Computed values

Task: estimate the PBEsol result for a sheet of NbS2 (two layers, turned 180°, S over Nb).
Answer: density of states within about 0.2 eV of the Fermi level 0.844 states/eV per atom